Simulation summary

With HSE06, we obtain for a vacant O site in KAuI4O12 (C2) (Wyckoff position 4c at (0.03, 0.43, 0.2)) (remark: further charges may be stable) an ε(2+/0) − Ev of 1.76 eV and an Ec − ε(2+/0) of 1.97 eV.
Calculations on Nb on W's site in W2O3(PO4)2 (Pnma) (site 4c at 0.2 0.25 0.6) with HSE06 (remark: further charges may be stable) yield an ε(2+/1+) − Ev of 1.10 eV, an Ec − ε(2+/1+) of 2.86 eV, an ε(1+/1-) − Ev of 1.41 eV and an Ec − ε(1+/1-) of 2.55 eV.
With HSE06, we obtain for an oxygen–indium divacancy in bixbyite In2O3 (remark: the host may rearrange around v_In–v_O(+2)) an ε(2+/1-) − Ev of 1.49 eV and an Ec − ε(2+/1-) of 1.11 eV.
With r2SCAN+rVV10 with HSE06 band edges, we obtain for Mg at the Ga position in ordered Ga0.25Al0.75Sb (P-43m) an ε(0/1-) − Ev of 0.04 eV and an Ec − ε(0/1-) of 1.08 eV.